Calculated properties

Task: estimate the MS0 result for ordered AlP0.875As0.125 [Fmm2].
Answer: volume of the unit cell (64 atoms) 1337 Å³

Task: estimate the r2SCAN+D3(BJ) result for Al2S3Te2 [C2/m].
Answer: volume of the unit cell (Z = 2) 360.4 Å³ and volume per atom 25.74 Å³

Task: estimate the GGA-PBEsol result for HfCuSn [F-43m].
Answer: volume of the unit cell (12 atoms) 229.6 Å³

Task: estimate the GGA-PBEsol result for Mo2Zr5 [I4/mmm].
Answer: volume of the unit cell 280.4 Å³, number of formula units Z 2 and volume per atom 20.03 Å³

Task: estimate the GGA-PBEsol result for ilmenite-type GeMnO3 [R-3].
Answer: volume of the unit cell (hexagonal axes) 311.4 Å³ and number of formula units Z 6

Task: estimate the SCAN result for HfZrSi2 [P4/mmm].
Answer: volume of the unit cell (4 atoms) 76.46 Å³

Q: What does r2SCAN meta-GGA give for In3Na8Tl3Zn2 [R3m]?
A: The volume of the unit cell (hexagonal axes) is 1151 Å³ and the number of formula units Z is 3.

Q: What does r2SCAN meta-GGA give for Ta3AlB8 [P6/mmm]?
A: The volume of the unit cell is 108.0 Å³ and the number of formula units Z is 1.

Q: What does r2SCAN meta-GGA give for AlIrSc2 [P4/mmm]?
A: The volume of the unit cell (Z = 1) is 71.44 Å³.

Q: What does optB88-vdW give for HfN2Sn [Ima2]?
A: The volume of the unit cell is 278.4 Å³, the number of atoms in the cell is 16 and the volume per atom is 17.40 Å³.

Q: What does r2SCAN meta-GGA give for LuN2Zr [R-3m]?
A: The volume of the unit cell (hexagonal axes) is 150.5 Å³, the number of formula units Z is 3 and the volume per atom is 12.54 Å³.

Task: estimate the PET-OMat-S (machine-learned potential) result for Ag2Ba2CTe [P-6m2].
Answer: volume of the unit cell (6 atoms) 169.7 Å³

Task: estimate the r2SCAN+rVV10 result for AlCl6Ni [C2/m].
Answer: volume of the unit cell (Z = 4) 678.2 Å³

Q: What does MACE-MPA-0 (machine-learned potential) give for CsYO2 [P4mm]?
A: The volume of the unit cell is 96.35 Å³, the number of atoms in the cell is 4 and the volume per atom is 24.09 Å³.

Task: estimate the r2SCAN meta-GGA result for CdMg2Se4Te2Zn3 [Cm].
Answer: volume of the unit cell 643.2 Å³, number of atoms in the cell 24 and volume per atom 26.80 Å³

Task: estimate the HSE06 hybrid DFT result for Ga2Hg6Se9 [P-4n2].
Answer: volume of the unit cell 961.9 Å³ and number of formula units Z 2

Q: What does GGA-PBE give for Br3CdCs [P6_3/mmc]?
A: The volume of the unit cell (Z = 2) is 373.9 Å³.

Q: What does rigid-ion Morse (force field) give for LiCuAl10O16 [P2/m]?
A: The volume of the unit cell is 238.1 Å³ and the number of atoms in the cell is 28.

Q: What does PET-MAD-S 1.6+D3(BJ) (machine-learned potential) give for BSe [Fmm2]?
A: The volume of the unit cell (Z = 8) is 256.1 Å³.

Task: estimate the optPBE-vdW result for Rh5Mn [P-3m1] (remark: doubtful).
Answer: volume of the unit cell (Z = 1) 82.98 Å³

Task: estimate the OFR2 result for Sc2AuGa3 [P3m1].
Answer: volume of the unit cell (Z = 1) 107.5 Å³

Task: estimate the r2SCAN meta-GGA result for CuNi2O3 [C2/m].
Answer: volume of the unit cell 222.0 Å³ and number of atoms in the cell 24

Task: estimate the r2SCAN meta-GGA result for BaRaCaSO6 [F-43m].
Answer: volume of the unit cell (Z = 4) 530.6 Å³

Q: What does r2SCAN meta-GGA give for AgAu3Ga4Y2 [P-4m2]?
A: The volume of the unit cell is 195.4 Å³, the number of atoms in the cell is 10 and the volume per atom is 19.54 Å³.